First-principles data

Al6CuTi (Fm-3m, #225); EAM (force field); unit cell volume 520.9 Å³; number of formula units Z 4; volume per atom 16.28 Å³
Ba3PAt2 (C2/m); r2SCAN+rVV10; volume of the conventional unit cell 1007 Å³; number of formula units Z 4; volume per atom 41.97 Å³
CsNaNpF6 (P-31c); r2SCAN+U; cell volume V (Z = 2) 402.7 Å³; volume per atom 22.37 Å³
N4NbRuTi2 (P-6m2, #187); hybrid DFT (HSE06); unit cell volume 79.40 Å³; number of formula units Z 1